Calculated properties

Task: estimate the PBE0 result for Lu on Hf's site next to interstitial Li in monoclinic HfO2 (P21/c).
Answer: binding energy of the complex for Lu_{Hf}^{0} + Li_{i}^{+1} → (Lu_{Hf}–Li_{i})^{+1} (positive if bound) 0.07 eV and binding energy of the complex for Lu_{Hf}^{-1} + Li_{i}^{+1} → (Lu_{Hf}–Li_{i})^{0} (positive if bound) 0.29 eV

Q: What does DFT-r2SCAN give for an As_{Si}-As_{Si} pair in Si?
A: The binding energy of the complex for As_{Si}^{+1} + As_{Si}^{+1} → (As_{Si}–As_{Si})^{+2} (positive if bound) is -0.70 eV.